First-principles data

According to r2SCAN, monoclinic Cu16In7SbO32 [C2, #5] has a magnetic moment per formula unit of 0.00 μB.
At the r²SCANh level, tetragonal Ga2GeTe [I-42d, #122] shows a magnetic moment per formula unit of 0.00 μB.
At the r2SCAN level, trigonal MnHfSb2 [P-3m1, #164] shows a magnetic moment per formula unit of 4.25 μB.
At the LDA level, monoclinic V4S3Se3Te2 [Pm, #6] (remark: another spin order may be lower) shows a magnetic moment per formula unit of 2.72 μB.
At the r²SCAN+rVV10 level, monoclinic OsC2O2I3 [Cm, #8] shows a magnetic moment per formula unit of 0.00 μB.
At the r2SCAN level, Mn8TlO13 [R-3] (remark: another spin order may be lower) shows a magnetic moment per formula unit of 31.00 μB.
According to r²SCAN+U, triclinic Li5Mn4O10 [P1, #1] (remark: the magnetic order is undecided) has a magnetic moment per formula unit of 13.00 μB.
According to PBE+U, CoCuFe4O8 [F-43m] (remark: another spin order may be lower) has a magnetic moment per formula unit of 22.00 μB.
At the r²SCAN+rVV10 level, monoclinic AgCuS4 [P2/m, #10] shows a magnetic moment per formula unit of 0.00 μB.
At the HSE06+D3 level, trigonal Pd3P2S8 (palladium thiophosphate) [P-3m1, #164] shows a magnetic moment per formula unit of 0.00 μB.
At the r²SCAN+D4 level, (NH4P)(PNH2F2) [Pc] shows a magnetic moment per formula unit of 0.00 μB.
According to r2SCAN, orthorhombic Co2RuPb3 [Pmma, #51] has a magnetic moment per formula unit of 4.37 μB.